[SevenNet-l3i5 (machine-learned potential)] Hf2RuZn (#225): softest optical mode frequency at q = 0 (negative if unstable) = 30.56 1/cm
[r2SCAN] La2RuIr3Ge4 (#115), 99Ru Mössbauer parameters: ruthenium isomer shift referenced to metallic ruthenium = -0.47 mm/s, Ru Mössbauer quadrupole coupling constant e²qQ = 0.35 mm/s, principal EFG component Vzz at the Ru site = 4.49 ×10²¹ V/m², Ru quadrupolar asymmetry parameter ηQ = 0.00